DFT results

With r²SCAN+rVV10, we obtain for NeWI3 in P-6 a cell volume V of 351.3 Å³ and a number of formula units Z of 2.

Calculations on Ga<sub>4</sub>Hf<sub>4</sub>ScSb in Pmmn, orthorhombic with r2SCAN yield a unit-cell volume of 395.6 Å³ and a number of formula units Z of 2.

Calculations on Ga<sub>2</sub>AlHf in P4/mmm, tetragonal with MS-PBEl yield a unit-cell volume (Z = 1) of 67.09 Å³.

With PET-OMat-S (machine-learned potential), we obtain for BaMg6In2 in P4/mmm a volume of the conventional unit cell of 243.4 Å³ and a number of formula units Z of 1.

Calculations on ZrTiSe4 in P-4m2 with PBE yield a cell volume V of 137.8 Å³, a number of atoms in the cell of 6 and a volume per atom of 22.97 Å³.

Calculations on SiC in P6<sub>3</sub>/mmc, hexagonal with non-SCC DFTB (tight binding) yield a unit cell volume (4 atoms) of 46.02 Å³.

Calculations on MnO2 in I-4 with r²SCAN+U yield a unit cell volume (Z = 4) of 171.8 Å³.

Calculations on CaGeO<sub>3</sub> perovskite in Pnma, orthorhombic with PBEsol yield a cell volume V of 208.0 Å³, a number of atoms in the cell of 20 and a volume per atom of 10.40 Å³.

With r2SCAN, we obtain for CaSnF4 in P4/mmm a volume of the unit cell of 89.34 Å³ and a number of formula units Z of 1.

Calculations on Li2Cu2TiS4 in I-42m with HISS yield a unit cell volume of 343.2 Å³ and a number of formula units Z of 2.

Calculations on TiHfBS in R3m, rhombohedral with r2SCAN yield a cell volume V (hexagonal axes) of 175.2 Å³ and a number of atoms in the cell of 12.

Calculations on Mo<sub>2</sub>TiHfS<sub>8</sub> in C2/m, monoclinic with r2SCAN yield a unit-cell volume of 467.3 Å³, a number of formula units Z of 2 and a volume per atom of 19.47 Å³.

With HSE06, we obtain for LiGeAs in R3m, rhombohedral a unit cell volume (hexagonal axes) of 183.5 Å³ and a number of formula units Z of 3.

Calculations on Zr<sub>15</sub>MgLi<sub>4</sub>N<sub>20</sub> in Pm, monoclinic with r2SCAN yield a cell volume V of 465.6 Å³ and a number of formula units Z of 1.

Calculations on CsAgPb2Br6 in R3 with r²SCAN+rVV10 yield a unit-cell volume (hexagonal axes, 30 atoms) of 1074 Å³.

Calculations on Mo<sub>3</sub>Nb<sub>2</sub>Si in Cmmm, orthorhombic with PBEsol yield a volume of the conventional unit cell of 185.9 Å³ and a number of atoms in the cell of 12.

With SevenNet-0+D3(BJ) (machine-learned potential), we obtain for Sn<sub>4</sub>Cd<sub>4</sub>PNAs<sub>6</sub> in P1, triclinic a volume of the conventional unit cell (Z = 1) of 415.9 Å³.

With PBEsol, we obtain for CoLa<sub>2</sub>O<sub>4</sub> in I4/mmm, tetragonal a unit cell volume (14 atoms) of 179.8 Å³.

Calculations on B2 AlIr with PBE yield a unit cell volume of 27.48 Å³, a number of formula units Z of 1 and a volume per atom of 13.74 Å³.

With PBE, we obtain for ordered Ge<sub>0.25</sub>Si<sub>0.75</sub>O<sub>2</sub> in Pmmm, orthorhombic a volume of the unit cell (12 atoms) of 101.5 Å³.

With r²SCAN+rVV10, we obtain for BiSbSe<sub>4</sub> in C2/m, monoclinic a volume of the unit cell of 658.6 Å³, a number of atoms in the cell of 24 and a volume per atom of 27.44 Å³.

With r²SCAN+rVV10, we obtain for Al<sub>2</sub>Ba<sub>3</sub>Se<sub>6</sub> in C2/c, monoclinic a unit cell volume of 1322 Å³ and a number of atoms in the cell of 44.

With PET-OMat-S (machine-learned potential), we obtain for Sr4Mg4GaSn3 in Pm a unit cell volume (12 atoms) of 353.7 Å³ and a volume per atom of 29.47 Å³.

With r2SCAN, we obtain for Ga<sub>2</sub>Ta<sub>7</sub> in I4/mmm, tetragonal a cell volume (Z = 2) of 316.3 Å³ and a volume per atom of 17.57 Å³.